Simulation summary

DFT-r2SCAN gives Cu₃SmBa₂O₆ [#123] a cell volume per atom of 14.9 Å3/atom.